Computed values

Within r2SCAN meta-GGA, Mg2Ga2Se2S3 [P1] is found to have a cell volume V (Z = 1) of 212.8 Å³.

Within SevenNet-0+D3(BJ) (machine-learned potential), In2GaAlO6 [R-3] is found to have a cell volume V (hexagonal axes, 30 atoms) of 321.4 Å³.

Within GGA-PBE, Cu5CoSn2 [Pmm2] is found to have a cell volume V of 113.6 Å³ and a number of atoms in the cell of 8.

Within r2SCAN meta-GGA, LiCaGaN2 [P21/c] is found to have a cell volume V of 234.2 Å³ and a number of formula units Z of 4.

Within SevenNet-l3i5 (machine-learned potential), ilmenite-type lithium metatantalate is found to have a cell volume V (hexagonal axes) of 348.5 Å³, a number of formula units Z of 6 and a volume per atom of 11.62 Å³.

Within GGA-PBEsol, TiTaNiGa5 [P4/mmm] is found to have a cell volume V of 118.4 Å³, a number of formula units Z of 1 and a volume per atom of 14.80 Å³.

InGaAl2Sb4 [Amm2] was studied in DFT-LDA, where its cell volume V (16 atoms) equals 472.2 Å³.

Within optB88-vdW, K2N3Br [P4/mbm] is found to have a cell volume V (Z = 2) of 250.1 Å³.

Ca4Au3Bi [R-3m] was studied in SOGGA, where its cell volume V (hexagonal axes) equals 582.6 Å³ and its number of formula units Z equals 3.

Na2AgAsTe4 [I-4] was studied in r²SCAN+D3(BJ), where its cell volume V equals 508.0 Å³ and its number of atoms in the cell equals 16.

CaTi3Bi4 [Fmmm] was studied in r2SCAN meta-GGA, where its cell volume V equals 1561 Å³ and its number of formula units Z equals 8.

PuPd2PH [Cmcm] was studied in r2SCAN meta-GGA, where its cell volume V (20 atoms) equals 301.4 Å³ and its volume per atom equals 15.07 Å³.

Within r2SCAN meta-GGA, Rb2PdTe2 [Immm] is found to have a cell volume V (Z = 2) of 355.9 Å³ and a volume per atom of 35.59 Å³.

Within GGA-PBEsol, Na2ZnSnTe4 [I-4] is found to have a cell volume V of 557.3 Å³ and a number of formula units Z of 2.

DyHg [Pm-3m] was studied in r2SCAN meta-GGA, where its cell volume V (2 atoms) equals 51.87 Å³.

Ba6SnPbO2 [Fm-3m] was studied in GGA-PBE (remark: doubtful), where its cell volume V equals 1359 Å³ and its number of formula units Z equals 4.

Within r2SCAN meta-GGA, Fe3Co4Si [P4/mmm] is found to have a cell volume V (Z = 1) of 89.84 Å³.

SrZn2Bi2 [Fmmm] was studied in r²SCAN+rVV10, where its cell volume V (Z = 4) equals 536.8 Å³.

Within GGA-PBEsol, TiHf2NbO8 [Cm] is found to have a cell volume V (24 atoms) of 311.4 Å³.

Ti9Zn2Al [P4/mmm] was studied in r2SCAN meta-GGA, where its cell volume V equals 195.0 Å³ and its number of atoms in the cell equals 12.

Within r²SCAN+rVV10, Sr2SnC3 [Pbam] is found to have a cell volume V (48 atoms) of 1005 Å³.

Within r2SCAN meta-GGA, Na2UO4 [Cmmm] is found to have a cell volume V of 226.1 Å³ and a number of atoms in the cell of 14.

Zr2Ta3Ge4 [P21/c] was studied in MACE-MPA-0 (machine-learned potential), where its cell volume V equals 320.1 Å³, its number of formula units Z equals 2 and its volume per atom equals 17.78 Å³.

La2Au3CuAl4 [P-4m2] was studied in HSE06 hybrid DFT, where its cell volume V equals 204.1 Å³ and its number of atoms in the cell equals 10.